First-principles data

1. tetragonal HfTiO₄ (hafnium titanate) [No. 109], (100) facet, terminated by O over HfTiO₂, from the bulk band edges: HSE06 surface electron affinity 4.22 eV
2. hexagonal CuSb [No. 194]: r2SCAN interband ε2 (0.5 eV) 69, interband ε2 (0.75 eV) 46, interband ε2 (1 eV) 49, interband ε2 (1.25 eV) 50, interband ε2 (1.5 eV) 32, interband ε2 (2 eV) 14
3. monoclinic TmPb₂SbO₆ [No. 12]: r2SCAN field gradient Vzz (Pb) -5.87 ×10²¹ V/m², field gradient's asymmetry (Pb) 0.52
4. orthorhombic Ce₃LiS₆ [No. 36]: r2SCAN shifted to the HSE06 gap refractive index at long wavelengths 3.40, electronic permittivity 11.6, refractive index at 589 nm 3.13, birefringence at long wavelengths 1.383, birefringence at 589 nm 0.259, onset of direct absorption at 1 per μm 0.53 eV